Simulation summary

According to DFT (r2SCAN), a disordered solid solution of SrAg₀.₂₅Cu₀.₇₅As (space group P6₃/mmc) has a mixing energy of 5.1 meV/atom, a ΔH_mix/[x(1 − x)] of 0.081 eV per shared site, a crystal density of 5.71 g cm⁻³ and a relative volume deviation from Vegard's law of 0.2 %.
At the DFT (r2SCAN) level, a disordered solid solution of Cu₂MgSiSe₁.₅S₂.₅ (space group Pmn2₁) shows a mixing energy of 6.7 meV/atom, a ΔH_mix/[x(1 − x)] of 0.058 eV per shared site, a crystal density of 3.96 g cm⁻³ and a relative volume deviation from Vegard's law of -0.1 %.
At the DFT (r2SCAN) level, a random alloy of Ti1.167V3.833Te4 (space group I4/m) (remark: The cell didn't keep the structure that is given, since the atoms of one kind of site moved 0.19 Å together and it was strained by 4%, so its values are those of a distorted form) shows a mixing energy of 25.7 meV/atom, a ΔH_mix/[x(1 − x)] of 0.259 eV per shared site, a crystal density of 6.31 g cm⁻³ and a relative volume deviation from Vegard's law of 0.3 %.
According to DFT (r2SCAN), a disordered solid solution of Mn₀.₅Sc₀.₅Pd (space group P4/mmm) has a mixing energy of 40.8 meV/atom, a ΔH_mix/[x(1 − x)] of 0.326 eV per shared site, a crystal density of 7.92 g cm⁻³ and a relative volume deviation from Vegard's law of 0.6 %.
According to r²SCAN+rVV10, a disordered solid solution of GaTe₀.₃₆₄Se₀.₆₃₆ (space group P6₃/mmc) has a mixing energy of 13.4 meV/atom, a ΔH_mix/[x(1 − x)] of 0.116 eV per shared site, a crystal density of 5.14 g cm⁻³ and a relative volume deviation from Vegard's law of 1.0 %.
According to r²SCAN+rVV10, a random alloy of Hf0.952Co0.048Se2 (space group P-3m1) has a mixing energy of 18.9 meV/atom, a ΔH_mix/[x(1 − x)] of 1.250 eV per shared site, a total spin moment per atom of 0.00 μB/atom, a crystal density of 7.38 g cm⁻³ and a relative volume deviation from Vegard's law of 0.0 %.
According to DFT (r2SCAN), a disordered solid solution of Cr₀.₂₅Ni₀.₇₅Si (space group P2₁3) has a mixing energy of -32.5 meV/atom, a ΔH_mix/[x(1 − x)] of -0.346 eV per shared site, a total spin moment per atom of 0.02 μB/atom, a crystal density of 6.26 g cm⁻³ and a relative volume deviation from Vegard's law of -1.1 %.
At the DFT (r2SCAN) level, a random alloy of Mn2.5V2.5SiB2 (space group I4/mcm) shows a mixing energy of 15.0 meV/atom, a ΔH_mix/[x(1 − x)] of 0.096 eV per shared site, a total spin moment per atom of 0.55 μB/atom, a crystal density of 6.13 g cm⁻³ and a relative volume deviation from Vegard's law of 0.5 %.
According to DFT (r2SCAN), a disordered solid solution of Ba₀.₉₃₈Ru₀.₀₆₂O (space group Fm3̄m) has a mixing energy of 29.2 meV/atom, a ΔH_mix/[x(1 − x)] of 0.998 eV per shared site, a total spin moment per atom of 0.06 μB/atom, a crystal density of 6.04 g cm⁻³ and a relative volume deviation from Vegard's law of 1.3 %.
At the DFT (r2SCAN) level, a random alloy of LaPd2Ga0.5Sb1.5 (space group P4/nmm) shows a mixing energy of -3.4 meV/atom, a ΔH_mix/[x(1 − x)] of -0.046 eV per shared site, a crystal density of 8.54 g cm⁻³ and a relative volume deviation from Vegard's law of 0.2 %.
At the r²SCAN+rVV10 level, a disordered solid solution of MoSe₁.₄₈₅Te₀.₅₁₅ (space group R3m) shows a mixing energy of 11.7 meV/atom, a ΔH_mix/[x(1 − x)] of 0.092 eV per shared site, a crystal density of 6.97 g cm⁻³ and a relative volume deviation from Vegard's law of 1.2 %.
At the r²SCAN+rVV10 level, a disordered solid solution of AgAlTe₁.₇₉₂S₀.₂₀₈ (space group I4̄2d) shows a mixing energy of 13.7 meV/atom, a ΔH_mix/[x(1 − x)] of 0.293 eV per shared site, a crystal density of 5.28 g cm⁻³ and a relative volume deviation from Vegard's law of -0.1 %.
At the DFT (r2SCAN) level, a disordered solid solution of ZnSi₀.₃₇₅Ge₀.₆₂₅N₂ (space group Pna2₁) shows a mixing energy of 6.3 meV/atom, a ΔH_mix/[x(1 − x)] of 0.108 eV per shared site, a crystal density of 5.67 g cm⁻³ and a relative volume deviation from Vegard's law of 0.0 %.
At the DFT (r2SCAN) level, a disordered solid solution of Nb₁.₈₇₅Mo₀.₁₂₅O₅ (space group C2/c) shows a mixing energy of 4.9 meV/atom, a ΔH_mix/[x(1 − x)] of 0.291 eV per shared site, a total spin moment per atom of 0.02 μB/atom, a crystal density of 5.24 g cm⁻³ and a relative volume deviation from Vegard's law of 0.0 %.
At the r²SCAN+U level, a random alloy of Sr3Fe3Nb0.2Sb0.8Si2O14 (space group P321) shows a mixing energy of -0.1 meV/atom, a ΔH_mix/[x(1 − x)] of -0.016 eV per shared site, a total spin moment per atom of 0.22 μB/atom, a crystal density of 4.43 g cm⁻³ and a relative volume deviation from Vegard's law of 0.0 %.
At the r²SCAN+U level, a disordered solid solution of CaV₀.₂₅Mo₀.₇₅O₃ (space group Pnma) shows a mixing energy of 8.4 meV/atom, a ΔH_mix/[x(1 − x)] of 0.225 eV per shared site, a crystal density of 4.89 g cm⁻³ and a relative volume deviation from Vegard's law of 0.4 %.